DFT results

- Nb3Pt (111) (Pm-3n)/KLaS2 (0001) (R-3m): r2SCAN+rVV10 shortest distance across 2.68 Å, interface dipole 4.15 eV
- β-HfNBr (space group R-3m): r2SCAN+rVV10 shear modulus 27.1 GPa, Young's modulus 70.4 GPa, Poisson ratio 0.30, density 8.23 g/cm³, hydrostatic bulk modulus 43.0 GPa, universal anisotropy index 5.3
- Ca2ZnPtO6 (space group P21/c): DFT-r2SCAN magnetisation 0.20 T, spin polarisation at Fermi level -88 %
- ordered GeS1.5Te0.5, 2D form, in-plane ε_xx = ε_yy = -0.8%: DFT-HSE06 work function 5.19 eV
- tetragonal Zn5Cu2Ru (space group I4/mmm): DFT-r2SCAN mean Bader basin volume (Ru) 17.3 Å³, mean Bader basin volume (Cu) 12.7 Å³, mean Bader basin volume (Zn) 12.1 Å³
- fluorite-type terbium dihydride: DFT-r2SCAN nearest neighbours (Tb–H) 2.26 Å
- monoclinic Nb4CrC2S4 (space group P2/m): DFT-r2SCAN electrons per atom (filled shells, Cr 3d) 4.8, band centre from the Fermi level (filled shells, Cr 3d) -3.03 eV, electrons per atom (filled shells, Nb 4d) 4.0, electrons per atom (filled shells, C 2p) 3.2, band centre from the Fermi level (filled shells, C 2p) -4.72 eV, electrons per atom (filled shells, S 3p) 4.6
- BaGa2Sn2 (space group I4/mmm): DFT-r2SCAN absorption of a small sphere in water (400 to 700 nm) 11 μm²/μm³, absorption of a small sphere in water (700 to 1350 nm) 4.7 μm²/μm³
- HfIr3 (110) (Pm-3m)/CdO (100) (Fm-3m): r2SCAN+rVV10 with HSE06 band edges (remark: this method failed a lab check: a barrier's change between two metals on one substrate) electron barrier -1.15 eV, hole barrier 2.03 eV
- NiSi (001) (Pnma)/C (100) (Fd-3m): r2SCAN+rVV10 (remark: this method failed a lab check: work of separation) work of separation 3.31 J/m²
- cubic Rh3ZrB (space group Pm-3m): r2SCAN + spin-orbit coupling (remark: The undoped crystal's own electrons and holes change the coefficient by 10 μV/K or more up to 10²⁰ per cm³ at 300 K, up to 10²⁰ at 600 K and up to 10²¹ at 900 K, and the second set's often at heavier doping and lower temperature too. Those values, of which some even have their sign reversed, hang on the overlap, and on giving electrons and holes the same relaxation time. r2SCAN can close a real gap. HSE06 gives these bands no gap) undoped conductivity over relaxation time (300 K) 18 ×10¹⁸ per Ω m s, undoped conductivity over relaxation time (600 K) 19 ×10¹⁸ per Ω m s, undoped conductivity over relaxation time (900 K) 23 ×10¹⁸ per Ω m s
- orthorhombic Sn2Ca5As6 (space group Pbam), v_Sn: r2SCAN+rVV10 with HSE06 band edges emission width at 300 K (hole capture at charge +1) 0.25 eV
- orthorhombic UFeKSe3 (space group Cmcm): DFT-HSE06 calculated gap of one spin 3.28 eV
- Pd8InAl2 (space group C2/m): r2SCAN+D3(BJ) (remark: doubtful: it includes the strain energy of another functional's geometry) energy of formation -0.63 eV per atom
- monoclinic Ba2K2O3 (space group C2/m): r2SCAN+rVV10 energy of formation -2.09 eV per atom
- tetragonal EuBa3Br4F4 (space group P4mm): r2SCAN+rVV10 distance to the next valence band of its spin 0.00 eV
- trigonal Zn2LaBaSi2 (space group P-3m1): DFT-r2SCAN bulk modulus 62 GPa
- double perovskite CaBa2TeO6, N_O: r2SCAN with HSE06 band edges emission width at 300 K (electron capture at charge 0) 0.66 eV
- monoclinic ZnCd2Te3(101) surface (space group Cc): r2SCAN+rVV10 surface energy 0.39 J/m²
- rhombohedral ordered Hg0.2Zn0.8Te (space group R3m): DFT-PBEsol lowest optical phonon at the zone centre (negative if imaginary) 20.86 cm⁻¹
- monoclinic CuCa3Sr (space group P21/m): DFT-r2SCAN calculated band gap 0.00 eV
- orthorhombic CoVGe (space group Pnma): DFT-r2SCAN bulk over shear modulus 1.67, longitudinal sound speed 6.13 km/s, transverse sound speed 3.54 km/s, mean sound speed 3.93 km/s, Debye temperature 497 K, minimum lattice thermal conductivity 1.3 W/(m K)
- hexagonal gallium nitride, (O_N–O_N) defect complex: DFT-HSE06 net spin moment (charge +2) 0 μB, net spin moment (charge 0) 0 μB
- C24H24CuN6O14S2 (space group P-1): r2SCAN+rVV10 energy above hull 199 meV/atom, cohesive energy 4.96 eV/atom, density 1.76 g/cm³